[r²SCAN+D3(BJ)] PN2F5 in P1: cell volume V (8 atoms) = 119.6 Å³
[HSE06] SnAuAgIn in I-4m2, no. 119: unit-cell volume (Z = 2) = 169.0 Å³
[r2SCAN] MgZnS2 in Pna2_1, no. 33: conventional cell volume = 337.3 Å³, number of formula units Z = 4
[r2SCAN] Co5NiAl6 in P2/m: unit cell volume = 136.1 Å³, number of atoms in the cell = 12, volume per atom = 11.34 Å³
[r²SCAN+D4] beta-acetonitrile (C2H3N) in Cmc21: unit-cell volume = 231.0 Å³, number of atoms in the cell = 24, volume per atom = 9.625 Å³
[PET-MAD-S 1.6 (machine-learned potential)] TiTaSi2 in Pm, no. 6: unit cell volume = 244.3 Å³, number of formula units Z = 4, volume per atom = 15.27 Å³
[SOGGA] Pd3WSe5 in R3: cell volume V (hexagonal axes) = 485.0 Å³, number of atoms in the cell = 27
[r2SCAN] CaAlB3O7 in Cmme, no. 67: unit cell volume = 407.5 Å³, number of atoms in the cell = 48
[PBE] osmium in Cmcm, no. 63: volume of the unit cell = 57.09 Å³, number of atoms in the cell = 4, volume per atom = 14.27 Å³
[r²SCAN+rVV10] manganese aluminium boride MAB phase in Cmmm, no. 65: conventional cell volume (Z = 2) = 88.65 Å³
[r²SCAN+rVV10] Ag2CoBr4 in I-42m, no. 121: cell volume V (14 atoms) = 405.6 Å³
[PBEsol] stillwellite-type barium borophosphate: unit cell volume (Z = 3) = 307.9 Å³, volume per atom = 12.83 Å³